Simulation summary

hexagonal InGa2Sb3 (No. 186) by r2SCAN+SOC → volume of the conventional unit cell (12 atoms) 371.7 Å³
hexagonal RbLiTe (No. 187) by AM05 → volume of the conventional unit cell (3 atoms) 103.6 Å³, volume per atom 34.53 Å³
hexagonal dihafnium sulfide (No. 194) by HSE06+D3 → volume of the conventional unit cell 111.7 Å³, number of atoms in the cell 6, volume per atom 18.62 Å³
orthorhombic Li2MnGeSe4 (No. 31) by r2SCAN → volume of the conventional unit cell 384.0 Å³, number of formula units Z 2, volume per atom 24.00 Å³
cubic NaO4Cl by PBE → volume of the conventional unit cell 411.1 Å³, number of atoms in the cell 24
monoclinic Ta4V4Al3Sn (No. 10) by MACE-MPA-0 (machine-learned potential) → volume of the conventional unit cell 196.5 Å³, number of atoms in the cell 12
tetragonal Ca2TiGeO6 (No. 87) by LDA → volume of the conventional unit cell (20 atoms) 208.1 Å³
hexagonal SrMo6Te6 (No. 174) by r2SCAN → volume of the conventional unit cell 351.5 Å³, number of atoms in the cell 13